When Sr4As2O (101) in I4/mmm (outermost layer half a layer of SrO, subsurface Sr) is calculated with r2SCAN+rVV10, the energy of the lowest unoccupied surface state below the CBM is 0.38 eV and the isotropic surface stress f (tensile positive) is 0.3 N/m.
We ran r2SCAN+U on Rh2CuO6 in P4_2/mnm and found that its energy above the ground-state hull is 81 meV per atom and its mass per unit volume is 6.62 g/cm^3.
We ran r2SCAN on Mn5V4Si in P4/mmm and found that its μ_0M_s is 0.37 T and its spin polarization at EF is 41 %.
We ran r2SCAN on TaZrSi in Pnma and found that its bare plasma frequency ωpl is 3.21 eV, its root-mean-square Fermi velocity is 3.61 ×10⁵ m/s, its product of resistivity and mean free path is 18.4 ×10⁻¹⁶ Ω m², its lowest plasma frequency ωp is 2.58 eV, its largest principal plasma frequency is 3.91 eV and its ρ × λ (best axis) is 12.3 ×10⁻¹⁶ Ω m².
We ran r2SCAN+rVV10 on PdAs2F12 in P-1 and found that its mean onsite force constant of the palladium atoms is 322 N/m, its mean onsite force constant of the arsenic atoms is 806 N/m and its mean onsite force constant of the fluorine atoms is 197 N/m.
When Sn2In2BaSb2 (01-18) in R-3m is calculated with r2SCAN, the surface energy γ is 0.52 J/m2.
We ran r2SCAN on lutetium tetraboride in P4/mbm and found that its NN B–B separation is 1.60 Å and its Lu–B nearest-neighbor distance is 2.70 Å.
When La2Pt6SiB in I4mm is calculated with r2SCAN, the bare plasma frequency ωpl is 3.72 eV, the root-mean-square Fermi velocity is 4.46 ×10⁵ m/s, the product of resistivity and mean free path is 18.4 ×10⁻¹⁶ Ω m², the lowest plasma frequency ωp is 3.06 eV, the largest principal plasma frequency is 4.77 eV and the ρ × λ (best axis) is 11.8 ×10⁻¹⁶ Ω m².
We ran PBEsol+DMFT on Al4Co5Ru in P4/mmm (at 5 gigapascals) and found that its maximum dynamically screened moment of a d shell in the paramagnetic state is 0.458 Bohr magnetons, its maximum equal-time d-shell moment is 1.597 Bohr magnetons and its quasiparticle mass renormalization is 1.610.
Experiment gives Nb2CS2 (MXene) a band gap of 0 eV (a metal, no gap). We ran HSE06 on Nb2CS2 in R-3m and found that its calculated energy gap is 0.00 eV.
When the Mg_Li defect in NbLi7O6 in R3 (crystallographic site 3a located at 0, 0, 0) is calculated with r2SCAN with HSE06 band edges (remark: further charges may be stable; The perfect crystal gains by a distortion that a defect or a carrier set off in another calculation, so it is probably unstable at 0 K, and these numbers are for the undistorted form), the (+1/0) defect level above the top of the valence band is 4.04 eV and the (+1/0) defect level below the bottom of the conduction band is 1.33 eV.
When Ba3IrC3N3 in P6_3/m (evaluated at temperature T = 300 K) is calculated with r2SCAN, the median vg (heat carriers) is 1.7 km/s.
When ZnLiKO2 in P3m1 is calculated with TM, the orientationally averaged effective hole mass (harmonic average) is 1.159 m₀.
When YOBr on WSTe is calculated with HSE06 with r2SCAN's spin-orbit shift, the calculated energy gap of the bottom layer is 1.65 eV and the calculated energy gap of the top layer is 5.89 eV.
When Al7Mg4YC8 in P1 is calculated with r2SCANh, the net magnetic moment μ is 0.00 μB/atom.
We ran EAM (force field) on NiAg in R-3m and found that its elastic constant C44 is 34.98 GPa, its Poisson's ratio from the Hill-averaged bulk and shear moduli is 0.354, its vL (polycrystal) is 4.180 km/s, its polycrystalline transverse sound velocity is 1.989 km/s and its elastic Debye temperature θD is 273.3 K.